With r2SCAN+rVV10, we obtain for Pb5GeO8 (P-1) (-1% biaxial strain in the (001) plane) a longest Pb bond length in the first coordination shell of 2.539 Å and a lattice strain Δd/d$_{0}$ of the (001) planes of 0.978 %.